Q: What does DFT-r2SCAN give for Ni3RhSi2 [#26]?
A: The E_above_hull is 0.0 meV/atom, the cohesive energy of the solid is 5.42 eV atom⁻¹, the Fermi-level density of states is 0.29 per eV per atom, the unenhanced Sommerfeld coefficient γ is 4.08 mJ/(mol K²) and the density is 8.09 g/cm3.

Q: What does DFT-r2SCAN give for Pt4GaBi5 [#12]?
A: The E_above_hull is 119 meV/atom, the cohesive energy of the solid is 3.94 eV atom⁻¹, the Fermi-level density of states is 0.42 per eV per atom, the unenhanced Sommerfeld coefficient γ is 9.9 mJ/(mol K²), the density is 12.81 g/cm3 and the formation energy per atom including spin-orbit coupling is -0.165 eV atom⁻¹.